Calculated properties

According to r2SCAN+U, K2FeF5 (C2/m) has a mean K Bader volume of 18.5 Å3, a mean Fe Bader volume of 7.2 Å3 and a mean F Bader volume of 14.9 Å3.

According to r²SCAN, cubic As (Pm$\bar{3}$m, No. 221) has a mean As Bader volume of 19.8 Å3.

According to r²SCAN, CaMg2OsH8 (P-3m1) has a mean Ca Bader volume of 14.0 Å3, a mean Mg Bader volume of 5.6 Å3, a mean Os Bader volume of 19.5 Å3 and a mean H Bader volume of 8.9 Å3.

According to r²SCAN, monoclinic Ag$_{2}$SO$_{3}$ (P2$_{1}$/c, No. 14) has a mean Ag Bader volume of 19.3 Å3, a mean S Bader volume of 8.9 Å3 and a mean O Bader volume of 13.5 Å3.

According to r2SCAN+rVV10, rhombohedral BaHgGa$_{2}$Cl$_{8}$ (R$\bar{3}$, No. 148) has a mean Ba Bader volume of 28.5 Å3, a mean Hg Bader volume of 39.8 Å3, a mean Ga Bader volume of 11.0 Å3 and a mean Cl Bader volume of 32.8 Å3.

At the r²SCAN level, tetragonal V$_{2}$MoIn (P4/mmm, No. 123) shows a mean V Bader volume of 12.1 Å3, a mean Mo Bader volume of 18.4 Å3 and a mean In Bader volume of 21.3 Å3.

According to r²SCAN, orthorhombic NaCa$_{2}$RhO$_{4}$ (Cmmm, No. 65) has a mean Na Bader volume of 8.2 Å3, a mean Ca Bader volume of 11.0 Å3, a mean Rh Bader volume of 13.2 Å3 and a mean O Bader volume of 13.6 Å3.

According to r²SCAN, Mo4Mn3 (P6/mmm) has a mean Mo Bader volume of 16.1 Å3 and a mean Mn Bader volume of 12.0 Å3.

At the r2SCAN+rVV10 level, triclinic Tl$_{2}$HgPaBr$_{6}$ (P1, No. 1) shows a mean Tl Bader volume of 31.3 Å3, a mean Hg Bader volume of 41.7 Å3, a mean Pa Bader volume of 20.8 Å3 and a mean Br Bader volume of 38.2 Å3.

At the r²SCAN level, Y2WO6 (P42/mnm) shows a mean Y Bader volume of 12.6 Å3, a mean W Bader volume of 8.6 Å3 and a mean O Bader volume of 14.7 Å3.

At the r²SCAN level, orthorhombic Y$_{2}$CoRuGa (Imm2, No. 44) shows a mean Y Bader volume of 16.1 Å3, a mean Co Bader volume of 19.2 Å3, a mean Ru Bader volume of 25.5 Å3 and a mean Ga Bader volume of 20.4 Å3.

At the r2SCAN+rVV10 level, HgCdTe2 (P-4m2) shows a mean Hg Bader volume of 29.9 Å3, a mean Cd Bader volume of 24.7 Å3 and a mean Te Bader volume of 42.0 Å3.

According to r²SCAN, orthorhombic IrCuZn$_{4}$ (Cmcm, No. 63) has a mean Ir Bader volume of 19.7 Å3, a mean Cu Bader volume of 11.8 Å3 and a mean Zn Bader volume of 12.0 Å3.

At the r²SCAN level, rhombohedral V$_{8}$W$_{5}$ (R$\bar{3}$m, No. 166) shows a mean V Bader volume of 11.4 Å3 and a mean W Bader volume of 19.2 Å3.

According to r2SCAN+rVV10, monoclinic C$_{2}$H$_{16}$B$_{9}$N (P2$_{1}$, No. 4) has a mean C Bader volume of 10.1 Å3, a mean H Bader volume of 9.2 Å3, a mean B Bader volume of 5.7 Å3 and a mean N Bader volume of 18.2 Å3.

According to r²SCAN, orthorhombic MgRhGa$_{2}$ (Cmcm, No. 63) has a mean Mg Bader volume of 5.9 Å3, a mean Rh Bader volume of 22.1 Å3 and a mean Ga Bader volume of 17.5 Å3.